Computed values

According to PET-OMAD-S (machine-learned potential), tetragonal InTlTe₂ [I4/mcm] has a unit-cell volume (Z = 4) of 504.5 Å³ and a volume per atom of 31.53 Å³.
According to PET-OMAD-S (machine-learned potential), AlSb [F4̄3m] has a cell volume (8 atoms) of 233.2 Å³.